First-principles data

r2SCAN meta-GGA gives SnCd$_{4}$Se$_{5}$ (I-4, No. 82) a unit cell volume (20 atoms) of 610.8 Å³ and a volume per atom of 30.54 Å³. GGA-PBEsol predicts that half-Heusler ErPtSb has a unit-cell volume of 277.4 Å³ and a number of formula units Z of 4. rev-vdW-DF2 predicts that stibnite Sb2S3 (Pnma) has a volume of the conventional unit cell of 489.2 Å³ and a number of formula units Z of 4. MACE-MPA-0 (machine-learned potential) predicts that Pd$_{5}$PbBi (P4/mmm, No. 123) has a unit cell volume of 133.7 Å³ and a number of formula units Z of 1. PET-OMat-S (machine-learned potential) gives cobalt(II) tellurite (Pnma, No. 62) (remark: not the ground state) a cell volume of 247.2 Å³, a number of formula units Z of 4 and a volume per atom of 12.36 Å³. GGA-PBEsol gives KScHf$_{2}$O$_{6}$ (Pmm2, No. 25) a unit cell volume of 138.4 Å³ and a number of formula units Z of 1. GGA-PBEsol gives FeAl (Pm-3m) a unit cell volume (Z = 1) of 23.05 Å³. r2SCAN+D3(BJ) predicts that cubic trilithium bismuthide has a unit cell volume (16 atoms) of 292.0 Å³. MACE-MPA-0 (machine-learned potential) predicts that Ga$_{2}$PAs (Pmn2$_{1}$, No. 31) has a unit cell volume of 177.4 Å³ and a number of formula units Z of 2. r2SCAN meta-GGA gives K$_{2}$Ti$_{5}$Te$_{8}$ (P2/m, No. 10) a unit cell volume (Z = 1) of 416.8 Å³. GGA-PBE gives TiW$_{5}$ (Cmmm, No. 65) a volume of the unit cell (Z = 2) of 192.6 Å³. BLYP predicts that PdNiSi$_{2}$ (Pmm2, No. 25) has a volume of the unit cell (Z = 1) of 56.54 Å³ and a volume per atom of 14.13 Å³. MACE-MPA-0 (machine-learned potential) predicts that In3PSb2 (Cm) has a conventional cell volume of 783.6 Å³ and a number of formula units Z of 4. r2SCAN meta-GGA gives ordered Mg$_{0.2}$Hg$_{0.8}$Se (I-4m2, No. 119) a unit cell volume of 579.2 Å³, a number of atoms in the cell of 20 and a volume per atom of 28.96 Å³. r2SCAN meta-GGA gives Ag$_{4}$Al$_{3}$ (Immm, No. 71) a unit cell volume of 228.6 Å³ and a number of atoms in the cell of 14. PET-OMAD-S (machine-learned potential) predicts that chalcopyrite lithium gallium ditelluride has a volume of the unit cell of 468.8 Å³, a number of formula units Z of 4 and a volume per atom of 29.30 Å³.